Computed values

Crystal & Space group & Theory & non-SOC r2SCAN band gap [eV] \\
\hline
SnCdCs2 & Cmcm & r²SCAN & 0.46 \\
C13H10BrN3O3 & P-1 & r²SCAN & 2.89 \\
LiMg4Os2H13 & P63/mmc & r²SCAN & 3.74 \\
C2H6KNO4S2 & P2_1/c & r²SCAN & 6.21 \\
ZnZrO3 & R-3c & r²SCAN & 4.22 \\